Calculated properties

We ran r2SCAN+rVV10 on RbLiSe (rubidium lithium selenide) (P4/nmm) and found that its nearest neighbours (Li–Se) is 2.66 Å and its nearest neighbours (Rb–Li) is 3.42 Å.
When trigonal SrMg2Bi2(0001) with a monoclinic tantalum pentoxide (100) overlayer is calculated with r2SCAN+rVV10, the work of separation is 0.76 J/m² and the shortest distance across is 2.04 Å.
We ran r2SCAN-L on a neutral silver-site vacancy (V(Ag)) in Ag-Cu compound Ag4Cu (C2/m) (30-atom simulation cell, Cu-rich chemical potentials) (remark: doubtful: it includes the strain energy of another functional's geometry) and found that its formation energy is 0.77 eV.
We ran rev-vdW-DF2 on As2Se3 (P-3m1) and found that its lowest optical phonon at the zone centre (negative if imaginary) is 64.55 cm⁻¹.
When GeSiO4 (C222_1) is calculated with hybrid DFT (HSE06) (remark: doubtful: it includes the strain energy of another functional's geometry), the formation energy is -2.34 eV per atom.
When cementite-type Fe3B is calculated with DFT (PBEsol), the mean spin polarisation of a current that phonons alone scatter is 46 %, the largest spin polarisation along any direction of a current that phonons alone scatter is 64 %, the size of the mean spin polarisation of a current that phonons alone scatter is 46 % and the phonon-limited resistivity at 300 K along the best direction is 88.46 μΩ cm.
We ran DFT (r2SCAN) on the Au-In-Ga compound AuInGa2 (P2_1/m) and found that its plasma frequency is 6.88 eV, its rms Fermi velocity is 10.5 ×10⁵ m/s, its resistivity times mean free path is 11.5 ×10⁻¹⁶ Ω m², its lowest plasma frequency is 5.77 eV, its highest plasma frequency is 7.68 eV and its resistivity times mean free path along best axis is 9.62 ×10⁻¹⁶ Ω m².
When RbCuRhCl6 (rubidium copper rhodium chloride) (C2) is calculated with r2SCAN+U+rVV10, the electrons per atom (filled shells, Cl 3p) is 5.4 and the band centre from the valence band top (filled shells, Cl 3p) is -2.64 eV.
We ran r2SCAN+rVV10 on Ba2MgP2 (barium magnesium phosphide) (Ibam) and found that its mean Bader charge (Ba) is 1.31 e, its mean Bader charge (Mg) is 1.58 e and its mean Bader charge (P) is -2.11 e.
We ran hybrid DFT (HSE06) on LiInW2O8 (lithium indium tungsten oxide) (C2/c) and found that its calculated band gap is 4.62 eV.
When MgRbBO3 (P2_13) (evaluated at temperature T = 300 K) is calculated with DFT (r2SCAN), the lattice thermal conductivity is 2.1 W/(m K), the isotopically pure lattice thermal conductivity is 2.1 W/(m K), the lattice thermal conductivity in 100 nm grains is 1.6 W/(m K), the lattice thermal diffusivity is 1.0 mm²/s, the isochoric heat capacity is 2.08 MJ/(m³ K) and the heat capacity weighted anharmonic linewidth percent of frequency is 3.2.
We ran DFT (r2SCAN) on ThRbBS4 (P2_1/m) and found that its nearest neighbours (B–S) is 1.92 Å, its nearest neighbours (Th–S) is 2.74 Å and its nearest neighbours (Rb–S) is 3.39 Å.
When YPS (P4/nmm) is calculated with DFT (r2SCAN), the width of hyperbolic range is 1.00 eV and the mean interband ε2 from 800 to 2500 nm is 3.7.
We ran DFT (LDA) on Fe substituting for Pd in BaPdAgSn2 (Cmme) (1 in 6) and found that its density of states within about 0.4 eV of the Fermi level is 0.550 states/eV per atom, its spin polarisation near the Fermi level is -9.74 %, its net spin moment of the cell is 2.035 μB and its largest spin moment on one atom is 2.050 μB.
When KMgNpTe3 (potassium magnesium neptunium telluride) (P2_1/m) is calculated with r2SCAN+rVV10, the magnetic moment is 0.00 μB per atom.
We ran r2SCAN+rVV10 on C2H3O3PPb (R-3) and found that its bulk over shear modulus is 1.55, its longitudinal sound speed is 3.00 km/s, its transverse sound speed is 1.77 km/s, its mean sound speed is 1.96 km/s, its Debye temperature is 250 K and its minimum lattice thermal conductivity is 0.67 W/(m K).
We ran DFT (r2SCAN) on Sc3Ga2Al4 (C2/m) and found that its plasma frequency is 4.37 eV, its rms Fermi velocity is 5.89 ×10⁵ m/s, its resistivity times mean free path is 16.3 ×10⁻¹⁶ Ω m², its lowest plasma frequency is 3.55 eV, its highest plasma frequency is 5.56 eV and its resistivity times mean free path along best axis is 10.7 ×10⁻¹⁶ Ω m².
When MgHgBeS3 (magnesium mercury beryllium sulfide) (Imm2) (-4.5% biaxial strain parallel to (001)) is calculated with PET-OMAD-S (machine-learned potential) (remark: without LO-TO splitting), the highest zone-center phonon is 573 cm⁻¹.
We ran r2SCAN+U on InCrO3 (R-3) and found that its formation energy is -2.12 eV per atom.
We ran r2SCAN+rVV10 on CoTe3 (P-31m) and found that its calculated band gap is 0.00 eV.
We ran r2SCAN+U on MnCrO4 (manganese chromium oxide) (Cmcm) and found that its bulk modulus is 63 GPa.
We ran r2SCAN+rVV10 on Mo2Ti2Se5Te3 (P3m1) (+3% (0001) biaxial strain, out-of-plane dimension fixed) and found that its lowest optical phonon at the zone centre (negative if imaginary) is 12.11 cm⁻¹.
When the rhombohedral barium hexafluoronickelate(IV) (11-20)/orthorhombic CsCuO(110) heterojunction is calculated with r2SCAN+rVV10 with HSE06 band edges, the valence offset (film less substrate) is -3.15 eV and the conduction offset (film less substrate) is -1.36 eV.
We ran DFT (r2SCAN) on BaAu2As2 (barium gold arsenide) (P2_1/m) and found that its colour CIELAB (L*) is 71, its colour CIELAB (a*) is 2, its colour CIELAB (b*) is 3 and its colour CIELAB (C*) is 3.